Formula, Space group, System, Theory, Remark, Result
ZnPt2In, "Pmm2, orthorhombic", -, GGA-PBEsol, -, lowest optical phonon at the zone centre (negative if imaginary) 47.34 cm⁻¹
Li2PdH6, "Fm-3m, cubic", -, GGA-PBEsol, -, lowest optical phonon at the zone centre (negative if imaginary) 210.1 cm⁻¹; mean electronic relative permittivity 5.034; long-wavelength refractive index (mean over directions) 2.244; birefringence (extraordinary less ordinary index) 0.000
Mn2C, "Pnnm, orthorhombic", -, MACE-MPA-0 (machine-learned potential), -, lowest optical phonon at the zone centre (negative if imaginary) 129.4 cm⁻¹
Pb2AlTaO6, "P4/mmm, tetragonal", -, GGA-PBEsol, -, lowest optical phonon at the zone centre (negative if imaginary) 21.08 cm⁻¹; mean electronic relative permittivity 6.737; long-wavelength refractive index (mean over directions) 2.595
Ca2OsO6, "P-3, trigonal", on the lattice of Sr2OsO6, r²SCAN, -, lowest optical phonon at the zone centre (negative if imaginary) 84.85 cm⁻¹; mean electronic relative permittivity 6.573; long-wavelength refractive index (mean over directions) 2.564
MgZrRu4, "F-43m, cubic", +1% biaxial strain in the (001) plane, GGA-PBEsol, -, lowest optical phonon at the zone centre (negative if imaginary) 76.39 cm⁻¹
Lu2PdAg, "P4/mmm, tetragonal", "+1.5% uniaxial strain along [110], other dimensions held", r²SCAN, -, lowest optical phonon at the zone centre (negative if imaginary) 63.31 cm⁻¹
Hf2TiMnAl3, "P6mm, hexagonal", +1% uniaxial strain along [11-20], r²SCAN, doubtful, lowest optical phonon at the zone centre (negative if imaginary) 110.8 cm⁻¹